crystal, space group, functional, magnitude of the valence-band-edge exchange splitting [eV], separation of the spin-resolved conduction band edges E_c↑ and E_c↓ [eV], VBM quasiparticle weight Z, CBM quasiparticle weight Z
SnV₃O₈, "P1, #1", GW (G0W0@r2SCAN), 2.44, 0.44, 0.62, 0.64